When AlF6Sr in No. 225 (+1.2% equibiaxial strain in (001)) is calculated with GGA-PBEsol, the calculated band gap is 0.00 eV.
We ran r²SCAN+U on Ca2HfO6V in No. 14 and found that its effective density of valence states at 300 K is 4e+20 per cm³, its distance to the next valence band of its spin is 0.00 eV and its distance to the valence top of the other spin is 1.59 eV.
When stoiberite (Cu5O10V2) is calculated with r²SCAN+U, the energy above hull is 9 meV/atom and the density is 4.88 g/cm³. As measured, it has a density of 4.96 g/cm³ (stoiberite, calculated from X-ray cell).
We ran PBEsol+DMFT on SbRh3 in Pm-3m and found that its largest lasting moment of a d shell in the paramagnet is 0.053 μB, its largest instantaneous moment of a d shell is 1.226 μB and its mass enhancement of the quasiparticles is 1.164.
When interstitial hydrogen (H_i) in B14CaMg in No. 74 is calculated with HSE, the transition level above valence band (+1/0) is 1.74 eV and the transition level below conduction band (+1/0) is 0.03 eV.
We ran r²SCAN on C6Cr22Mo in No. 225 and found that its net moment is 0.00 μB per atom.
We ran r²SCAN on 27R-SiC in R3m and found that its static permittivity is 9.9. In the lab, SiC (wurtzite, P63mc) shows a static permittivity of 9.66 (six-layer hexagonal cell).
When CoVSe4 in Cm is calculated with r²SCAN+rVV10, the shortest contact between layers is 3.51 Å.